| compound | symmetry | theory | result |
|---|---|---|---|
| B1 In1 Sb2 | P-4m2 | PET-OMat-S (machine-learned potential) | cell volume V (Z = 1) 105.9 Å³ |
| tetragonal Ruddlesden-Popper Sr3Hf2O7 | - | HSE06 | cell volume V (Z = 2) 352.8 Å³ |
| scheelite-type lanthanum arsenate | - | PBEsol0 | cell volume V 310.2 Å³; number of formula units Z 4 |
| Ag1 Cu1 Pd1 Zn1 | P4mm | PET-OMAD-S (machine-learned potential) | cell volume V (Z = 1) 55.73 Å³ |
| potassium hexachloropalladate(IV) (K2PdCl6) | Fm-3m | PBE | cell volume V (Z = 4) 992.9 Å³; volume per atom 27.58 Å³ |
| Bi1 Fr1 O8 Se2 | R-3 | r2SCAN | cell volume V (hexagonal axes) 689.0 Å³; number of formula units Z 3 |
| Cd1 La2 Ni2 | Cmmm | r2SCAN | cell volume V (Z = 2) 229.7 Å³; volume per atom 22.97 Å³ |
| magnesium telluride (MgTe) | R-3m | PET-OMat-S+D3(BJ) (machine-learned potential) | cell volume V (hexagonal axes, Z = 6) 381.3 Å³ |
| lithium fluoride (LiF) | Fm-3m | LDA | cell volume V (8 atoms) 61.42 Å³ |
| Hf1 Si4 V2 Zr1 | Pmm2 | PBEsol | cell volume V (8 atoms) 122.6 Å³ |
| P1 Sb3 Si4 Ta2 V2 | I4mm | PBEsol | cell volume V (24 atoms) 390.2 Å³ |
| Al6 Nb1 Ti1 | P4/mmm | PET-OMat-S (machine-learned potential) | cell volume V 127.4 Å³; number of formula units Z 1 |
| Al2 As1 Ga1 P2 | Imm2 | PBEsol | cell volume V 253.8 Å³; number of formula units Z 2; volume per atom 21.15 Å³ |
| Cu2 Se1 Te3 V1 | Cm | r2SCAN+D3(BJ) | cell volume V 367.1 Å³; number of formula units Z 2 |
| ThSi2-type BaGe2 | I41/amd | revPBE+D3 | cell volume V (12 atoms) 327.6 Å³; volume per atom 27.30 Å³ |
| Al2 Fe1 Sr1 | P2_1/m | PET-OMat-S (machine-learned potential) | cell volume V 170.9 Å³; number of atoms in the cell 8 |
| Bi1 O8 Tl1 W2 | I-4 | r2SCAN+rVV10 | cell volume V 350.2 Å³; number of atoms in the cell 24; volume per atom 14.59 Å³ |
| F5 Ni2 | C2/c | PBE | cell volume V 327.6 Å³; number of formula units Z 4 |
| O'3-NaNiO2 | C2/m | PBEsol | cell volume V (Z = 2) 78.29 Å³ |
| C1 Si7 | P3m1 | GFN1-xTB (tight binding) | cell volume V 154.4 Å³; number of formula units Z 1; volume per atom 19.30 Å³ |
| Ba1 Ge1 Na2 S1 Se3 | P1 | HSE06 | cell volume V (Z = 1) 220.2 Å³ |
| Co8 Cu1 | I4/mmm | MEAM (force field) | cell volume V 201.6 Å³; number of atoms in the cell 18 |
| lanthanum tantalum oxynitride perovskite | Imma | r2SCAN+rVV10 | cell volume V 261.8 Å³; number of atoms in the cell 20; volume per atom 13.09 Å³ |
| rock salt cadmium telluride | - | PBE | cell volume V 230.4 Å³; number of atoms in the cell 8 |
| Br9 Rb3 Sc2 | P6_3/mmc | r2SCAN+rVV10 | cell volume V (Z = 2) 910.8 Å³ |
| Cd3 Mg1 S1 Se3 | R3m | MACE-MPA-0 (machine-learned potential) | cell volume V (hexagonal axes) 682.3 Å³; number of formula units Z 3; volume per atom 28.43 Å³ |
| LuSbO4 | I41/a | r2SCAN+D3(BJ) | cell volume V (24 atoms) 287.2 Å³ |
| Fe3 O14 P4 | P2_1/c | r2SCAN+U | cell volume V (Z = 2) 492.2 Å³ |
| Sb6 Te13 | R-3m | rev-vdW-DF2 | cell volume V (hexagonal axes, Z = 3) 1830 Å³ |
| cubic cesium antimonide | - | PBE | cell volume V (16 atoms) 817.1 Å³; volume per atom 51.07 Å³ |
| Nb3 P4 V1 | Pmm2 | PET-OMat-S (machine-learned potential) | cell volume V 124.4 Å³; number of formula units Z 1; volume per atom 15.55 Å³ |
| Pb1 Se1 Te1 Zn1 | R3m | r2SCAN | cell volume V (hexagonal axes) 803.3 Å³; number of formula units Z 6 |